DFT results

## HfSc2Au (P4/mmm, No. 123)
MS-B86bl results
cell volume (4 atoms): 85.62 Å³

## RbLiCdSe2 (I-4m2, No. 119)
PET-OMAD-S (machine-learned potential) results
cell volume: 260.7 Å³
number of atoms in the cell: 10
volume per atom: 26.07 Å³

## Zr4Ti2NbMoSi8 (Cm, No. 8)
DFT (PBE) results
cell volume (32 atoms): 522.6 Å³

## InSc2N3 (I4/mmm)
DFT (PBE) results
cell volume: 144.9 Å³
number of atoms in the cell: 12
volume per atom: 12.07 Å³

## PbCl2-type ThS2 (Pnma, No. 62)
r2SCANh results
cell volume: 270.8 Å³
number of formula units Z: 4

## LiCuS (P63/mmc, No. 194)
DFT (PBE) results
cell volume: 90.96 Å³
number of atoms in the cell: 6

## W2PtGe5 (P4/mmm, No. 123)
r2SCAN meta-GGA results
cell volume: 127.5 Å³
number of formula units Z: 1
volume per atom: 15.94 Å³

## Pt4Ag (C2/m, No. 12)
r2SCAN meta-GGA results
cell volume (10 atoms): 155.8 Å³

## VCu2Sn (Ama2, No. 40)
MACE-MPA-0 (machine-learned potential) results
cell volume: 238.8 Å³
number of atoms in the cell: 16
volume per atom: 14.92 Å³

## BaSn2P2 (R-3m)
r2SCAN+rVV10 results
cell volume (hexagonal axes, Z = 3): 410.4 Å³

## HgNO3I (Pnma)
HSE06+D3 results
cell volume: 504.3 Å³
number of formula units Z: 4

## NiCu3Zn2 (P4/mmm, No. 123)
r2SCAN meta-GGA results
cell volume (6 atoms): 70.98 Å³

## CeCrS3 (Pnma)
r2SCAN meta-GGA results
cell volume (20 atoms): 387.8 Å³

## ordered Mg0.4Cd0.6Se (Cm, No. 8)
DFT (PBEsol) results
cell volume (20 atoms): 546.1 Å³

## ReWS4 (P-3m1, No. 164)
PBE+D3(BJ) results
cell volume: 206.2 Å³
number of formula units Z: 2
volume per atom: 17.18 Å³

## Y2TaCo2 (Immm, No. 71)
SOGGA results
cell volume (Z = 2): 184.7 Å³
volume per atom: 18.47 Å³

## jadeite (NaAlSi2O6) (C2/c, No. 15)
DFT (PBE) results
cell volume: 417.4 Å³
number of atoms in the cell: 40
volume per atom: 10.44 Å³

## TaCr2Mn (F-43m, No. 216)
PET-OMat-S (machine-learned potential) results
cell volume (Z = 4): 207.5 Å³

## AuCoIn (P63/mmc, No. 194)
DFT (PBEsol) results
cell volume (Z = 2): 93.97 Å³
volume per atom: 15.66 Å³

## BeSO4 (I-4, No. 82)
r2SCAN+rVV10 results
cell volume: 135.1 Å³
number of atoms in the cell: 12

## Al2B7C8N3 (Amm2, No. 38)
r2SCAN meta-GGA results
cell volume: 430.8 Å³
number of formula units Z: 2

## ZrTiW2Si2 (P4mm, No. 99)
HSE06 hybrid DFT results
cell volume: 97.86 Å³
number of formula units Z: 1

## LaBiV2O8 (I-4m2, No. 119)
r2SCAN+rVV10 results
cell volume (Z = 2): 351.1 Å³

## Hf5TaVC3 (P3m1, No. 156)
r2SCAN meta-GGA results
cell volume: 160.6 Å³
number of atoms in the cell: 10
volume per atom: 16.06 Å³